LiYPtGe2 (I-4m2) | DFT-r2SCAN | mean atoms-in-molecules (AIM) charge on Li 0.85 e | mean atoms-in-molecules (AIM) charge on Y 1.72 e | mean atoms-in-molecules (AIM) charge on Pt -1.29 e | mean atoms-in-molecules (AIM) charge on Ge -0.64 e
two-layer Ta₂NiSe₆ | r2SCAN+rVV10 (remark: this method failed a lab check: work of separation) | W_sep 0.325 J m-2
LiBH₄·H₂O (P2₁/c, no. 14) | r2SCAN+rVV10 | calculated Eg 6.99 eV
(001) Ba₂CrO₃F surface (P4/nmm, no. 129), top layer F, then Ba | r2SCAN+U | sphere-integrated magnetic moment of the topmost chromium atoms 2.31 μB